compound, space group, method, volume [Å³ per atom]
InAlN2, "P3m1, No. 156", GGA-PBEsol, 12.9